Crystal, Symmetry, Case, Method, Remark, Result, measured
SnAuPr, "P6_3mc, #186", -, r2SCAN, 4f levels left out, distance to the convex hull 14 meV atom⁻¹; electronic DOS g(EF) 0.15 per eV per atom; Sommerfeld parameter γ from the bare DOS at EF 1.05 mJ/(mol K²); ρ_calc 9.92 g/cm³; formation energy per atom including spin-orbit coupling -0.918 eV per atom, -
SnCa2Te3, "Immm, #71", -, r²SCAN+rVV10, -, "CV,m at 50 K 76.2 J/(mol K); CV,m at 100 K 120.6 J/(mol K); CV,m at 200 K 141.0 J/(mol K); CV,m at 298 K 145.8 J/(mol K); CV,m at 600 K 148.8 J/(mol K); CV,m at 1000 K 149.4 J/(mol K)", -
Ti6C5(110) surface, "C2/m, #12", 4.4 Å film, PBEsol+DMFT, -, electronic specific heat coefficient Cel/T 29.30 mJ/(mol K²), -
Rh6Ca2B(111) surface, "Fm-3m, #225", 4.7 Å film, PBEsol+DMFT, -, electronic specific heat coefficient Cel/T 30.006 mJ/(mol K²), -
CaYCu2, P4/mmm, -, r2SCAN, -, distance to the convex hull 63 meV atom⁻¹; cohesion energy 3.62 eV per atom; electronic DOS g(EF) 0.72 per eV per atom; Sommerfeld parameter γ from the bare DOS at EF 6.76 mJ/(mol K²); ρ_calc 4.92 g/cm³, -
SnTi2AsTe2, "P-4m2, #115", -, PBEsol+DMFT, -, electronic specific heat coefficient Cel/T 8.508 mJ/(mol K²), -
AlHoO3, "Pnma, #62", -, r2SCAN, -, vibrational entropy S_vib at T = 50 K 4.5 J/(mol K); vibrational entropy S_vib at T = 100 K 18.0 J/(mol K); vibrational entropy S_vib at T = 200 K 50.5 J/(mol K); vibrational entropy S_vib at T = 298 K 82.0 J/(mol K); vibrational entropy S_vib at T = 600 K 154.5 J/(mol K); vibrational entropy S_vib at T = 1000 K 214.5 J/(mol K), -
BiRhCa, "Pnma, #62", -, PBEsol+DMFT, -, electronic specific heat coefficient Cel/T 3.765 mJ/(mol K²), -
BiPtS3, P3, -, "PET-MAD, harmonic, at constant volume, on a structure that the potential relaxed and DFT didn't", -, "constant-volume heat capacity CV at 298 K (MLIP, harmonic approximation) 114.5 J/(mol K)", -
Al3Co4Si, "Im-3m, #229", -, PBEsol+DMFT, -, electronic specific heat coefficient Cel/T 32.976 mJ/(mol K²), -
Zr3Sr2O8, "C2/m, #12", -, r2SCAN, -, "CV,m at 50 K 42 J/(mol K); CV,m at 100 K 109 J/(mol K); CV,m at 200 K 207 J/(mol K); CV,m at 298 K 257 J/(mol K); CV,m at 600 K 304 J/(mol K); CV,m at 1000 K 317 J/(mol K)", -
WZnF6, "R-3, #148", -, r²SCAN+U, -, "CV,m at 50 K 40.8 J/(mol K); CV,m at 100 K 92.8 J/(mol K); CV,m at 200 K 147.2 J/(mol K); CV,m at 298 K 170.4 J/(mol K); CV,m at 600 K 191.2 J/(mol K); CV,m at 1000 K 196.0 J/(mol K)", -
ordered W0.75Mo0.25N, "P-6m2, #187", -, PBEsol+DMFT, -, electronic specific heat coefficient Cel/T 2.540 mJ/(mol K²), -
Y2AuSn, P21/m, -, r2SCAN, -, distance to the convex hull 25 meV atom⁻¹; cohesion energy 4.63 eV per atom; electronic DOS g(EF) 0.77 per eV per atom; Sommerfeld parameter γ from the bare DOS at EF 7.28 mJ/(mol K²); ρ_calc 7.87 g/cm³; formation energy per atom including spin-orbit coupling -0.922 eV per atom, -
HoOCl, P4/nmm, -, r2SCAN, -, vibrational entropy S_vib at T = 50 K 8.1 J/(mol K); vibrational entropy S_vib at T = 100 K 26.4 J/(mol K); vibrational entropy S_vib at T = 200 K 58.5 J/(mol K); vibrational entropy S_vib at T = 298 K 82.8 J/(mol K); vibrational entropy S_vib at T = 600 K 130.5 J/(mol K); vibrational entropy S_vib at T = 1000 K 167.7 J/(mol K), -
gamma-MoC, -, -, r2SCAN, -, "CV,m at 50 K 1.4 J/(mol K); CV,m at 100 K 9.0 J/(mol K); CV,m at 200 K 24.8 J/(mol K); CV,m at 298 K 34.4 J/(mol K); CV,m at 600 K 45.0 J/(mol K); CV,m at 1000 K 48.0 J/(mol K)", MoC (phase not stated): heat capacity 30.88 J/(mol K) (298.15 K)